According to optB88-vdW, a sheet of WReS4 (space group Cm) (2 layers) has a cleavage energy of 0.49 J m-2.
According to PET-MAD-S 1.6+D3(BJ) (machine-learned potential), a two-dimensional (2D) nanosheet of PtS2Se2Sn (space group P2/m, #10) (1-layer) has a cleavage energy of 0.39 J m-2.